Calculated properties

[r2SCAN+U] Al3Fe5Ca8O20 (Pm, monoclinic): incompressibility = 140 GPa
[r2SCAN+rVV10 shifted to the HSE06 gap] C16H18OS (P-1, triclinic): refractive index n (λ → ∞) = 1.75, optical permittivity ε_opt = 3.06, RI at 589 nm = 1.78, Δn (long-wavelength limit) = 0.168, birefringence at a wavelength of 589 nm = 0.185, νd = 30
[r2SCAN meta-GGA] Mg2YZn4 (I4/mmm): ρ = 5.205 g/cm^3, ⟨dNN⟩ = 2.676 angstrom, lattice parameter a = 6.801 angstrom, c lattice constant = 5.505 angstrom, ⟨dNN⟩ (Y site, 20-fold coordination) = 3.385 angstrom
[r2SCAN + spin-orbit coupling] AlRuFeV (F-43m, cubic), hole carriers (remark: The undoped crystal's own electrons and holes change the coefficient by 10 μV/K or more up to 10²⁰ per cm³ at 300 K, up to 10²¹ at 600 K and up to 10²¹ at 900 K, and the second set's often at heavier doping and lower temperature too. Those values, of which some even have their sign reversed, hang on the overlap, and on giving electrons and holes the same relaxation time. HSE06 gives these bands a gap of 0.71 eV): (PF/τ)_max (300 K) = 5.4 ×10¹⁰ W/(m K² s), (PF/τ)_max (600 K) = 17 ×10¹⁰ W/(m K² s), (PF/τ)_max (900 K) = 28 ×10¹⁰ W/(m K² s)
[r2SCAN with HSE06 band edges] Li4GeO4 (Cmcm, orthorhombic), Ge self-interstitial: (0/1-) CTL above the VBM = 4.76 eV, (0/1-) CTL below the CBM = 1.43 eV, (1-/2-) CTL above the VBM = 5.10 eV, (1-/2-) CTL below the CBM = 1.09 eV
[r2SCAN meta-GGA] Mg2GeO4 (Pnma, orthorhombic): computed minimum direct band gap = 4.35 eV [observed: Mg2GeO4 (spinel, Fd-3m): optical gap 5.1 eV (film, spectroscopic ellipsometry)]
[r2SCAN meta-GGA] MoMgB4 (Immm, orthorhombic): Vzz(Mg) = 0.65 ×10²¹ V/m², Mg quadrupolar asymmetry parameter ηQ = 0.68, magnitude of e²qQ/h at the Mg site = 3.11 MHz, max. NQR freq. (Mg) = 0.866 MHz, Vzz(Mo) = 3.98 ×10²¹ V/m², Mo quadrupolar asymmetry parameter ηQ = 0.98
[r2SCAN meta-GGA] ordered In0.5Al0.5BO3 (R-3, rhombohedral): B–O nearest-neighbor distance = 1.38 angstrom, Al–O nearest-neighbor distance = 1.91 angstrom, In–O nearest-neighbor distance = 2.19 angstrom